Calculated properties

[PBEsol] barium aluminum tantalate (Ba2AlTaO6) (space group P4/mmm, no. 123): conventional cell volume (10 atoms) = 127.1 Å³
[HSEsol] Fe2Pd3Au (space group P4/mmm, no. 123): unit cell volume (6 atoms) = 86.81 Å³
[PET-OMAD-S (machine-learned potential)] Ga2PAs (space group Cm, no. 8): conventional cell volume = 341.6 Å³, number of formula units Z = 4, volume per atom = 21.35 Å³
[LDA] SnGeSeTe (space group Pm): unit-cell volume = 209.5 Å³, number of formula units Z = 2
[r2SCAN+rVV10] Cs2Ag3BH4 (space group P3, no. 143): unit-cell volume (10 atoms) = 220.8 Å³
[optB86b-vdW] hexagonal thulium(III) hydroxide: unit-cell volume (Z = 2) = 114.9 Å³
[r2SCAN+rVV10] Rb2ZrAs2 (space group Ibam, no. 72): cell volume = 727.6 Å³, number of formula units Z = 4, volume per atom = 36.38 Å³
[rev-vdW-DF2] MnGeSSe (space group Pm, no. 6): unit cell volume = 158.6 Å³, number of formula units Z = 2
[rev-vdW-DF2] germanium(II) fluoride (GeF2) (space group P212121, no. 19): volume of the unit cell (Z = 4) = 188.9 Å³
[PBE] MgYAuPb (space group F-43m, no. 216): unit-cell volume (Z = 4) = 379.4 Å³
[rev-vdW-DF2] BSF (space group Amm2, no. 38): unit cell volume = 104.6 Å³, number of atoms in the cell = 6
[PBE] HfMoSi (space group Pnma, no. 62): cell volume (12 atoms) = 200.0 Å³, volume per atom = 16.67 Å³